First-principles data

1. tetragonal IrPd2Al3 (P4/mmm, No. 123): DFT (r2SCAN) ρλ product along the least favorable axis 14.6 ×10⁻¹⁶ Ω m²
2. V4MnRu5 (P4/mmm): DFT (r2SCAN) ρλ product along the least favorable axis 30.4 ×10⁻¹⁶ Ω m², current spin polarisation P 5 %
3. trigonal Ti3FeCo2 (P-3m1, No. 164): DFT (r2SCAN) ρλ product along the least favorable axis 14.4 ×10⁻¹⁶ Ω m², current spin polarisation P 50 %
4. tetragonal BaIr2Zn2 (I4/mmm, No. 139): DFT (r2SCAN) ρλ product along the least favorable axis 67.4 ×10⁻¹⁶ Ω m²
5. tetragonal Tb2Ti3Si4 (P4_12_12, No. 92): DFT (r2SCAN) ρλ product along the least favorable axis 53.8 ×10⁻¹⁶ Ω m², current spin polarisation P 5 %
6. monoclinic Zr6C2ON3 (C2/m, No. 12): DFT (r2SCAN) ρλ product along the least favorable axis 23.4 ×10⁻¹⁶ Ω m²
7. monoclinic ordered Ba2.5Sr0.5Ag2 (C2/m, No. 12): DFT (r2SCAN) ρλ product along the least favorable axis 78.0 ×10⁻¹⁶ Ω m²
8. rhombohedral SrRh12B6 (R-3m, No. 166): DFT (r2SCAN) ρλ product along the least favorable axis 14.7 ×10⁻¹⁶ Ω m²